Calculations on amorphous As47Te53 with r2SCAN+rVV10 (remark: a learned potential made the glass) yield a material density of 5.35 g/cm3.